DFT results

PBEsol+DMFT run on Rb2MnGeS4 (I-42m, tetragonal) finished: largest lasting moment of a d shell in the paramagnet = 4.804 μB, largest instantaneous moment of a d shell = 4.824 μB
PBEsol+DMFT run on TaTi2S2Se4 (Cm, monoclinic), using the TaSn2S2Se4 cell parameters finished: largest lasting moment of a d shell in the paramagnet = 0.374 μB, largest instantaneous moment of a d shell = 1.482 μB, mass enhancement of the quasiparticles = 1.307
PBEsol+DMFT run on SrCaNi4F12 (C2/m), -1% biaxial strain in the (001) plane finished: largest lasting moment of a d shell in the paramagnet = 1.934 μB, largest instantaneous moment of a d shell = 1.950 μB
PBEsol+DMFT run on Fe5Al3 (Im-3m, cubic), biaxially strained by +1% in the (001) plane finished: largest lasting moment of a d shell in the paramagnet = 2.131 μB, largest instantaneous moment of a d shell = 2.482 μB